Simulation summary

With M06-SX, we obtain for SiGe (No. 187) a theoretical smallest direct gap of 1.212 eV. Calculations on Zn3Se2Te (No. 44) with PBEsol yield a theoretical smallest direct gap of 0.997 eV.